[r2SCAN+U] K2MoCl2F4 (space group C2/m): hole mass (at 21° from the normal to the ab plane) = 4.5 m_e, hole mass (along b) = 14 m_e
[r2SCAN+rVV10] HgTaI₆ (space group C2/m, monoclinic): hole mass (along [101]) = 0.12 m_e, hole mass (along [10−1]) = 6.2 m_e, hole mass (along b) = 14 m_e
[r2SCAN+rVV10] Rb2PbCeS4 (space group P2/m): hole mass (at 6° from a) = 0.47 m_e, hole mass (along b) = 1.3 m_e, hole mass (at 6° from the normal to the ab plane) = 3.4 m_e
[r2SCAN+rVV10] C₁₆H₁₂CoN₂O₄ (space group Cc, monoclinic): hole mass (at 2° from c) = 4.6 m_e, hole mass (at 2° from the normal to the bc plane) = 8.6 m_e, hole mass (along b) = 9.9 m_e
[r2SCAN+rVV10] Hg₃H₂As₂O₈ (space group C2/c, monoclinic): hole mass (at 18° from [101]) = 0.64 m_e, hole mass (along b) = 3.3 m_e, hole mass (at 4° from [10−1]) = 5.4 m_e
[r2SCAN+rVV10] C₁₀H₂₀N₄O₃ (space group P1̄, triclinic): hole mass (at 19° from [011]) = 4.4 m_e, hole mass (at 19° from c) = 8.9 m_e
[r2SCAN+rVV10] BaCa₂GeBr₈ (space group P2/m, monoclinic): hole mass (at 21° from [10−1]) = 0.69 m_e, hole mass (at 22° from the normal to the bc plane) = 2.5 m_e, hole mass (along b) = 3.4 m_e
[r2SCAN+U] NiV₃(PO₄)₄ (space group Pm, monoclinic): hole mass (along b) = 3.4 m_e, hole mass (along a) = 4.2 m_e